compound  space group  system  functional  computed band gap with spin-orbit coupling, negative for an overlap [eV]
Ca6Sn2NH  Fm-3m, cubic  temperature: 600, doping: 19  r²SCAN's bands with HSE06's correction to the gap (with spin-orbit coupling)  0.90